{"compound": "VCoNiSi3", "space_group": "R3m", "method": "HSE", "cell volume V (hexagonal axes) [Å³]": 230.5, "number of atoms in the cell": 18}
{"compound": "Ba3P3O10Cl", "space_group": "Pca21", "method": "GGA-PBEsol", "cell volume V [Å³]": 1115, "number of atoms in the cell": 68, "volume per atom [Å³]": 16.40}
{"compound": "C2H12N12O4", "space_group": "C2/c", "method": "HSE06+D3", "cell volume V [Å³]": 1083, "number of formula units Z": 4}
{"compound": "Nb5GaB2", "space_group": "I4/mcm", "method": "r²SCAN", "cell volume V (32 atoms) [Å³]": 464.3, "volume per atom [Å³]": 14.51}
{"compound": "YZr2Ir2In3", "space_group": "Amm2", "method": "r²SCAN", "cell volume V [Å³]": 336.3, "number of formula units Z": 2, "volume per atom [Å³]": 21.02}
{"compound": "NbW4Ta2", "space_group": "R-3m", "method": "SOGGA", "cell volume V (hexagonal axes) [Å³]": 342.0, "number of atoms in the cell": 21, "volume per atom [Å³]": 16.28}
{"compound": "Ni2CoGeSi2", "space_group": "Pm", "method": "vdW-DF-cx", "cell volume V (Z = 2) [Å³]": 143.3}
{"compound": "Ag3BaSb2", "space_group": "C2/m", "method": "r2SCAN+rVV10", "cell volume V [Å³]": 613.2, "number of formula units Z": 4}
{"compound": "Ta2NdN4", "space_group": "Cmcm", "method": "r²SCAN", "cell volume V [Å³]": 341.3, "number of formula units Z": 4}
{"compound": "TiSiO4", "space_group": "F-43m", "method": "GGA-PBE", "cell volume V (24 atoms) [Å³]": 500.8}
{"compound": "B2PSb", "space_group": "R3m", "method": "GGA-PBEsol", "cell volume V (hexagonal axes) [Å³]": 176.0, "number of atoms in the cell": 12}
{"compound": "ScInW2O8", "space_group": "P-3m1", "method": "MACE-MPA-0 (machine-learned potential)", "cell volume V [Å³]": 243.7, "number of atoms in the cell": 12}
{"compound": "L12 HfAl3", "space_group": "Pm-3m", "method": "r²SCAN", "cell volume V [Å³]": 66.88, "number of formula units Z": 1}
{"compound": "Zr2VHfS8", "space_group": "C2/m", "method": "MACE-MPA-0 (machine-learned potential)", "cell volume V [Å³]": 537.1, "number of atoms in the cell": 24}
{"compound": "α-W", "method": "SevenNet-0 (machine-learned potential)", "cell volume V (2 atoms) [Å³]": 32.46}
{"compound": "Ca4Zr4Ge7O24(CO4)", "space_group": "P1", "method": "r²SCAN", "cell volume V [Å³]": 572.9, "number of formula units Z": 1}
{"compound": "Ge3SiC", "space_group": "Cm", "method": "PET-OMat-S (machine-learned potential)", "cell volume V [Å³]": 355.3, "number of atoms in the cell": 20, "volume per atom [Å³]": 17.77}
{"compound": "AlAgMg2Ba", "space_group": "I4mm", "method": "HSE", "cell volume V (10 atoms) [Å³]": 273.7}
{"compound": "SiGe2S6", "space_group": "Fdd2", "method": "SevenNet-0 (machine-learned potential)", "remark": "doubtful: it relaxed to a cell whose proportions differ from the given one's by over 8%", "cell volume V [Å³]": 2159, "number of atoms in the cell": 72}
{"compound": "BiAsSe3", "space_group": "R3m", "method": "MACE-MPA-0+D3(BJ) (machine-learned potential)", "cell volume V (hexagonal axes) [Å³]": 377.7, "number of formula units Z": 3, "volume per atom [Å³]": 25.18}
{"compound": "C21H15BrOS", "space_group": "P-1", "method": "r2SCAN+rVV10", "cell volume V [Å³]": 806.5, "number of formula units Z": 2}
{"compound": "GaRbOSe", "space_group": "Pmm2", "method": "GGA-PBEsol", "cell volume V (4 atoms) [Å³]": 93.28}
{"compound": "zinc blende SiC", "method": "LAK", "cell volume V (Z = 4) [Å³]": 83.26}
{"compound": "Nd2MoTe4O14", "space_group": "P-1", "method": "r²SCAN", "cell volume V (42 atoms) [Å³]": 677.0}